DFT results

CuSbSnS4 in Imma, neutral Cu self-interstitial (Cu_i), 28-atom simulation cell
functional: r2SCAN meta-GGA
largest shift of a host atom: 1.585 Å